According to PBEsol+DMFT, tetragonal Cr$_{2}$LaP$_{2}$(101) surface (space group I4/mmm) (3.6-Å-thick slab) has a Sommerfeld constant of 23.510 mJ/(mol K²).

According to r²SCAN, hexagonal Co$_{2}$GaTa (space group P6$_{3}$/mmc) has a formation energy relative to the convex hull of 137 meV/atom, an energy of cohesion of 5.30 eV/atom, a DOS(E$_{F}$) of 0.28 per eV per atom, a Sommerfeld constant without mass enhancement of 2.60 mJ/(mol K²), a ρ$_{calc}$ of 11.34 g/cc and a DFT+SOC formation energy of -0.233 eV/atom.

At the r²SCAN level, Ba2Pt6InGa (space group R-3m) shows a formation energy relative to the convex hull of 73 meV/atom, an energy of cohesion of 5.07 eV/atom, a DOS(E$_{F}$) of 0.20 per eV per atom, a Sommerfeld constant without mass enhancement of 4.7 mJ/(mol K²), a ρ$_{calc}$ of 11.71 g/cc and a DFT+SOC formation energy of -0.698 eV/atom.

At the PBEsol+DMFT level, V3N (space group P6322) shows a Sommerfeld constant of 17.752 mJ/(mol K²).

According to r2SCAN+rVV10, harmonic, tetragonal O$_{20}$SbV$_{7}$ (space group P4/n) has an upper bound over lower bound of the lowest forbidden phonon frequency range (DFT-r2SCAN, 1 if there is none) of 1.15, a phonon zero-point energy computed with the r2SCAN functional of 75.8 meV/atom and a r2SCAN vibrational entropy at 298 K of 521 J/(mol K).

According to r²SCAN, La8Sn2Ge (space group C2/m) has a formation energy relative to the convex hull of 84 meV/atom, an energy of cohesion of 4.35 eV/atom, a DOS(E$_{F}$) of 1.04 per eV per atom, a Sommerfeld constant without mass enhancement of 27.0 mJ/(mol K²), a ρ$_{calc}$ of 6.62 g/cc and a DFT+SOC formation energy of -0.550 eV/atom.

According to r²SCAN, a-Co$_{55}$B$_{22}$Hf$_{18}$Sc$_{5}$ (remark: a learned potential made the glass) has a vibrational entropy at 300 K of 3.27 k_B per atom and a zero-point energy of 47.4 meV/atom.

At the r²SCAN level, Sc3Pd12Al (space group P4/mmm) shows a formation energy relative to the convex hull of 11 meV/atom, an energy of cohesion of 4.86 eV/atom, a DOS(E$_{F}$) of 0.63 per eV per atom, a Sommerfeld constant without mass enhancement of 23.7 mJ/(mol K²) and a ρ$_{calc}$ of 9.70 g/cc.

At the r²SCAN level, orthorhombic CaGa$_{2}$PdSi (space group Cmcm) shows a formation energy relative to the convex hull of 0.0 meV/atom, an energy of cohesion of 3.94 eV/atom, a DOS(E$_{F}$) of 0.30 per eV per atom, a Sommerfeld constant without mass enhancement of 3.55 mJ/(mol K²) and a ρ$_{calc}$ of 5.65 g/cc.

At the r2SCAN+rVV10 level, RbDyZnTe3 (space group Cmcm) shows a phonon entropy S$_{ph}$(50 K) of 55.2 J/(mol K), a phonon entropy S$_{ph}$(100 K) of 128.4 J/(mol K), a phonon entropy S$_{ph}$(200 K) of 222.6 J/(mol K), a phonon entropy S$_{ph}$(298 K) of 280.2 J/(mol K), a phonon entropy S$_{ph}$(600 K) of 383.4 J/(mol K) and a phonon entropy S$_{ph}$(1000 K) of 459.6 J/(mol K).

According to r2SCAN+rVV10, IrTe6Cl3 (space group R-3c) has a heat capacity at constant volume (50 K) of 106 J/(mol K), a heat capacity at constant volume (100 K) of 189 J/(mol K), a heat capacity at constant volume (200 K) of 231 J/(mol K), a heat capacity at constant volume (298 K) of 241 J/(mol K), a heat capacity at constant volume (600 K) of 247 J/(mol K) and a heat capacity at constant volume (1000 K) of 249 J/(mol K).

According to PBEsol+DMFT, rhombohedral Hf$_{3}$PdPtZr$_{3}$ (space group R3) ((1,1) superlattice) has a Sommerfeld constant of 25.776 mJ/(mol K²).

At the r²SCAN level, PdPt14As (space group Amm2) shows a formation energy relative to the convex hull of 49 meV/atom, an energy of cohesion of 5.43 eV/atom, a DOS(E$_{F}$) of 1.07 per eV per atom, a Sommerfeld constant without mass enhancement of 40.3 mJ/(mol K²), a ρ$_{calc}$ of 19.49 g/cc and a DFT+SOC formation energy of -0.007 eV/atom.

According to a learned potential, quasi-harmonic to first order, at constant pressure, on a structure that the potential relaxed and DFT didn't, orthorhombic Pt$_{3}$Ta (space group Pmmn) has a heat capacity at constant pressure at 300 K by a learned potential of 98.0 J/(mol K).

According to r²SCAN, CaYNi4Sn2 (space group P-6m2) has a formation energy relative to the convex hull of 68 meV/atom, an energy of cohesion of 4.32 eV/atom, a DOS(E$_{F}$) of 0.62 per eV per atom, a Sommerfeld constant without mass enhancement of 11.68 mJ/(mol K²), a ρ$_{calc}$ of 6.72 g/cc and a DFT+SOC formation energy of -0.402 eV/atom.

As measured, C2Cr3 (Pnma) has a cohesive energy of 5.67 eV per atom (orthorhombic, atomization energy from thermochemical data at 298 K) and a density of 6.7 g/cm³ (298 K). At the r²SCAN level, orthorhombic C$_{2}$Cr$_{3}$ (space group Pnma) shows a formation energy relative to the convex hull of 0.0 meV/atom, an energy of cohesion of 5.14 eV/atom, a DOS(E$_{F}$) of 0.47 per eV per atom, a Sommerfeld constant without mass enhancement of 5.55 mJ/(mol K²) and a ρ$_{calc}$ of 6.71 g/cc.

At the PBEsol+DMFT level, Y2Zr2Rh3 (space group R-3m) shows a Sommerfeld constant of 10.920 mJ/(mol K²).

According to r2SCAN, quasi-harmonic to first order, at constant pressure, with the electrons' part, if any, rhombohedral Lu$_{6}$MoO$_{12}$ has a heat capacity at constant pressure at 300 K (r2SCAN) of 382 J/(mol K).

At the PBEsol+DMFT level, tetragonal NTi$_{2}$V$_{2}$ (space group P4/mmm) shows a Sommerfeld constant of 16.805 mJ/(mol K²).

At the PBEsol+DMFT level, W4Ni (space group I4/m) shows a Sommerfeld constant of 10.135 mJ/(mol K²).

At the PET-OMat, harmonic, at constant volume, on a structure that the potential relaxed and DFT didn't level, monoclinic Ba$_{2}$CaMnSe$_{4}$ (space group P2$_{1}$/m) shows a constant-volume heat capacity C$_{V}$ at 298 K (MLIP, harmonic approximation) of 193.6 J/(mol K).

According to r2SCAN+rVV10, monoclinic C$_{4}$H$_{4}$Li$_{2}$O$_{6}$ (space group Cc) has a heat capacity at constant volume (50 K) of 29 J/(mol K), a heat capacity at constant volume (100 K) of 69 J/(mol K), a heat capacity at constant volume (200 K) of 134 J/(mol K), a heat capacity at constant volume (298 K) of 184 J/(mol K), a heat capacity at constant volume (600 K) of 278 J/(mol K) and a heat capacity at constant volume (1000 K) of 334 J/(mol K).

At the r2SCAN, harmonic, at constant volume level, cubic ordered Mg$_{0.125}$Zn$_{0.875}$Se (space group F$\bar{4}$3m) shows a r2SCAN harmonic phonon heat capacity at 298 K of 47.0 J/(mol K).

According to PBEsol+DMFT, hexagonal AlAsC$_{2}$Mn$_{4}$ (space group P$\bar{6}$m2) has a Sommerfeld constant of 99.92 mJ/(mol K²).